We ran r²SCAN+rVV10 on Co2B (dicobalt boride) (I4/mcm, #140) and found that its cell volume V (12 atoms) is 102.4 Å³.